DFT results

We ran LDA (VWN) on Sc5Co4Pb (P4/mmm) and found that its net magnetic moment is 0.0 μB per atom.
We ran r2SCAN+SOC on mobile electrons in Ru2TiGe (Fm-3m) (remark: The undoped crystal's own electrons and holes change the coefficient by 10 μV/K or more up to 10¹⁹ per cm³ at 300 K, up to 10²⁰ at 600 K and up to 10²¹ at 900 K, and the second set's often at heavier doping and lower temperature too. Those values, of which some even have their sign reversed, hang on the gap, and on giving electrons and holes the same relaxation time. HSE06 gives these bands a gap of 0.69 eV) and found that its Seebeck coefficient at 300 K (doping 1e+18 per cm³) is 53 μV/K, its Seebeck coefficient at 300 K (doping 1e+19 per cm³) is -160 μV/K, its Seebeck coefficient at 300 K (doping 1e+20 per cm³) is -130 μV/K and its Seebeck coefficient at 300 K (doping 1e+21 per cm³) is -78 μV/K.